Calculated properties

FrLiS in #63 by rMS-RPBEl => unit cell volume 480.0 Å³, number of atoms in the cell 12, volume per atom 40.00 Å³
Sr2Pd2In in Immm by r2SCAN meta-GGA => conventional cell volume (Z = 2) 258.1 Å³
SrPdCu4 in #216 by SevenNet-0 (machine-learned potential) => unit cell volume (Z = 4) 377.1 Å³, volume per atom 15.71 Å³
Cd2HgS3 in #156 by PET-OMat-S (machine-learned potential) => volume of the conventional unit cell (12 atoms) 317.0 Å³, volume per atom 26.42 Å³
CaAl2SnO6 in #155 by SevenNet-0 (machine-learned potential) => cell volume V (hexagonal axes, Z = 3) 307.7 Å³
Y3Ta2N5O2 in #139 by GGA-PBEsol => conventional cell volume 315.0 Å³, number of atoms in the cell 24
ordered ZnSe0.5Te0.5 in #160 by RPBE => unit cell volume (hexagonal axes, 12 atoms) 329.8 Å³
Zr2NbVN4 in #25 by r2SCAN meta-GGA => volume of the unit cell 87.27 Å³, number of formula units Z 1
Ti3Sn in #139 by r2SCAN+D3(BJ) => unit-cell volume (Z = 2) 140.7 Å³
Sr2CdSb2 in #36 by GGA-PBEsol => cell volume (Z = 4) 653.4 Å³
WMoBSi in #156 by r2SCAN meta-GGA => unit cell volume (Z = 1) 51.87 Å³
Rb2AgAuTe2 in P-6m2 by optB88-vdW => conventional cell volume 208.5 Å³, number of formula units Z 1, volume per atom 34.74 Å³
MgPt2Ga in Fmmm by rev-vdW-DF2 => unit cell volume 241.5 Å³, number of formula units Z 4
HfNbCN in P3m1 by PET-OMat-S (machine-learned potential) => conventional cell volume 46.38 Å³, number of atoms in the cell 4, volume per atom 11.60 Å³
YZr2TaO8 in Fmm2 by r2SCAN meta-GGA => conventional cell volume 566.9 Å³, number of formula units Z 4, volume per atom 11.81 Å³
barium indate in #46 by r2SCANh => volume of the conventional unit cell (36 atoms) 608.8 Å³